We ran a learned potential, on slabs that it relaxed and DFT didn't on Na3AsTe3 in P213 and found that its average surface energy of the equilibrium crystal shape from slabs relaxed with a machine-learned potential rather than DFT is 0.32 J m-2, its area fraction of the dominant facet family in the Wulff shape (MLIP-relaxed slabs, no DFT relaxation) is 45 %, its flatness of the equilibrium crystal shape from slabs relaxed with a machine-learning potential rather than DFT is 1, its elongation of the Wulff construction from slabs optimized with a machine learning interatomic potential but not with DFT is 1 and its Wulff shape sphericity (MLIP-relaxed slabs, no DFT relaxation) is 0.95. When Fe5Te4 in I4/m is calculated with a learned potential, on slabs that it relaxed and DFT didn't, the average surface energy of the equilibrium crystal shape from slabs relaxed with a machine-learned potential rather than DFT is 0.46 J m-2, the area fraction of the dominant facet family in the Wulff shape (MLIP-relaxed slabs, no DFT relaxation) is 69 %, the flatness of the equilibrium crystal shape from slabs relaxed with a machine-learning potential rather than DFT is 1, the elongation of the Wulff construction from slabs optimized with a machine learning interatomic potential but not with DFT is 2.53 and the Wulff shape sphericity (MLIP-relaxed slabs, no DFT relaxation) is 0.81.